According to PBE0, Cs2MgGe3Se8 [P2_12_12_1] has a unit cell volume of 1914 Å³ and a number of formula units Z of 4. According to BEEF-vdW, CaMg2Ga4 [I4/mmm] has a cell volume V of 294.8 Å³, a number of formula units Z of 2 and a volume per atom of 21.06 Å³.